{"formula": "TaAl3 contact to H-terminated diamond(001)", "xc": "r²SCAN", "interfacial energy σ [J/m2]": 1.95}
{"formula": "Zr2Hf3SSe9", "sg": "P3m1", "case": "Sb at the Se position (site 1 of 9), 1 in 36", "xc": "HSE06+D3(BJ)", "remark": "doubtful: it includes the strain energy of another functional's geometry", "ΔE_sub [eV]": 2.85}
{"formula": "Ti6GeSi2", "sg": "P-62m", "xc": "r²SCAN", "volume [Å³ per atom]": 15.9}
{"formula": "LaYCu4Sn4", "sg": "P4mm", "xc": "r²SCAN", "σ_abs/V for a small spherical nanoparticle in water at λ = 400–700 nm [μm²/μm³]": 15, "σ_abs/V for a small spherical nanoparticle in water at λ = 700–1350 nm [μm²/μm³]": 6.7}
{"formula": "BaSrIn4", "sg": "Imm2", "xc": "r²SCAN", "450 nm reflectance [%]": 65, "550 nm reflectance [%]": 63, "633 nm reflectance [%]": 60, "650 nm reflectance [%]": 58}
{"formula": "LiNbO3-type lithium tantalate", "case": "N at the O position, in the growth that favours it most", "xc": "r2SCAN with HSE06 band edges", "formation energy at the VBM for charge state +3 [eV]": -3.51, "formation energy at the VBM for charge state +2 [eV]": -1.73, "formation energy at the VBM for charge state 0 [eV]": 2.53, "formation energy at the VBM for charge state -1 [eV]": 4.65}
{"formula": "WVO4", "sg": "Cmmm", "xc": "HSE", "remark": "relaxed again to a c axis 9% shorter than its try's", "bulk modulus K at the HSE06 level [GPa]": 254, "shear modulus (HSE06) [GPa]": 117, "HSE06 Young's modulus [GPa]": 305}
{"formula": "AuPd3Ta", "sg": "C2/m", "xc": "r²SCAN", "CIELAB lightness L*": 80, "CIE a*": 0.00, "CIELAB b* (+ yellow, − blue)": 2, "C*ab": 2}
{"formula": "ZrLaS3", "sg": "Cmcm", "xc": "r²SCAN", "G-modulus [GPa]": 44.7, "Young's modulus [GPa]": 115, "Poisson's ratio": 0.29, "density ρ [g/cm^3]": 4.87, "bulk modulus [GPa]": 90.0, "universal elastic anisotropy index": 0.62}
{"formula": "pyrite-type palladium diarsenide", "xc": "r²SCAN", "bulk modulus [GPa]": 122}
{"formula": "IrLaSiP", "sg": "P4/nmm", "xc": "r²SCAN", "average Bader volume of La [Å3]": 20.7, "average Bader volume of Ir [Å3]": 22.7, "average Bader volume of Si [Å3]": 9.0, "average Bader volume of P [Å3]": 27.7}
{"formula": "MoO5P", "sg": "Cc", "xc": "r2SCAN+U", "Pugh's ductility index (B/G)": 1.43, "longitudinal sound velocity [km s⁻¹]": 5.63, "S-wave velocity VS [km s⁻¹]": 3.39, "average elastic wave velocity vm [km s⁻¹]": 3.75, "characteristic Debye temperature Θ [K]": 482, "lower limit of lattice thermal conductivity [W/mK]": 1.3}